Calculations on silicon carbide (100) (F4̄3m) with a barium oxide (100) overlayer with r2SCAN+rVV10 with HSE06 band edges yield a conduction band offset (BaO relative to SiC) of 2.06 eV.
With r2SCAN+rVV10 with HSE06 band edges, we obtain for indium antimonide (100) with a cadmium telluride (100) overlayer, coincidence cell 2 (remark: this method missed its lab check) a conduction band offset (CdTe relative to InSb) of 0.76 eV.
With r2SCAN+rVV10 with HSE06 band edges, we obtain for rhombohedral germanium telluride (112̄0) with a sodium yttrium sulfide (0001) overlayer a conduction band offset (NaYS₂ relative to GeTe) of 2.58 eV.
With r2SCAN+rVV10, we obtain for zinc telluride (110) with a gallium antimonide (110) overlayer (remark: this method missed its lab check) a conduction band offset (GaSb relative to ZnTe) of -0.62 eV. When the interface of GaSb with ZnTe is measured, the conduction band offset is 1.25 eV (ZnTe's edge is the higher, (110) face, crystalline ZnTe on GaSb(110), photoemission).